DFT-PBEsol run on YTi2Fe3 in P4/mmm finished: volume of the unit cell = 83.85 Å³, number of formula units Z = 1
DFT-PBEsol run on CaMg3Se4 in Cm finished: cell volume V = 448.3 Å³, number of formula units Z = 2
optB88-vdW run on V₂TaWGe₈ in P1̄ finished: volume of the unit cell = 191.4 Å³, number of formula units Z = 1, volume per atom = 15.95 Å³
DFT-r2SCAN run on AgZn₇Al₄ in P3̄m1 finished: cell volume (12 atoms) = 182.6 Å³, volume per atom = 15.22 Å³
DFT-r2SCAN run on Cs₂NaGaF₆ in C2/m finished: conventional cell volume (20 atoms) = 422.6 Å³
DFT-PBEsol run on Sn₂Ge₃SiN₈ in Cm finished: cell volume V (28 atoms) = 301.3 Å³
DFT-r2SCAN run on Ta2Ag in Fmmm finished: unit-cell volume (12 atoms) = 212.5 Å³
PBE+D3 run on ScSI in Pmmn finished: unit cell volume = 171.5 Å³, number of atoms in the cell = 6
MACE-MPA-0 (machine-learned potential) run on cubic perovskite KNiF3 in Pm-3m finished: cell volume = 67.40 Å³, number of formula units Z = 1, volume per atom = 13.48 Å³
r2SCAN+rVV10 run on La₃YSe₆ in Pnnm finished: volume of the conventional unit cell = 1098 Å³, number of atoms in the cell = 40
DFT-HSE06 run on BaInPbH in P3m1 finished: unit cell volume = 110.1 Å³, number of formula units Z = 1
DFT (LDA) run on PtMgPb in Imma finished: unit-cell volume (12 atoms) = 237.1 Å³
r2SCAN+rVV10 run on Ga₈P₄As₃Sb in P3m1 finished: unit cell volume (16 atoms) = 351.1 Å³, volume per atom = 21.95 Å³
DFT (LDA) run on FeNi2 in I4/mmm finished: unit cell volume = 61.38 Å³, number of atoms in the cell = 6
DFT-r2SCAN run on InZr3N4 in R-3m finished: conventional cell volume (hexagonal axes) = 294.5 Å³, number of formula units Z = 3
Stillinger-Weber (force field) run on Cd₄SSe₃ in Pmm2 finished: cell volume = 215.6 Å³, number of atoms in the cell = 8, volume per atom = 26.95 Å³